DFT-r2SCAN run on SrZr₀.₆₂₅Hf₀.₃₇₅O₃ (#62), substitutionally disordered alloy finished: E_mix = 0.2 meV/atom, regular-solution coefficient of the mixing energy = 0.005 eV per shared site, density = 6.25 g/cc, relative excess volume V^E/V_Vegard = 0.0 %
r2SCAN+U run on Fe0.75Sc0.25F3 (R-3c), random alloy finished: E_mix = 5.4 meV/atom, regular-solution coefficient of the mixing energy = 0.115 eV per shared site, net magnetic spin moment μ_spin = 0.00 μB/atom, density = 3.42 g/cc, relative excess volume V^E/V_Vegard = -1.4 %